| formula | space group | functional | C11 [GPa] | C12 [GPa] | C13 [GPa] | C33 [GPa] | C44 [GPa] | C14 [GPa] |
|---|---|---|---|---|---|---|---|---|
| Ca2Mg3Zn | R-3m | r2SCAN | 68.2 | 19.9 | 14.9 | 74.5 | 21.8 | 7.6 |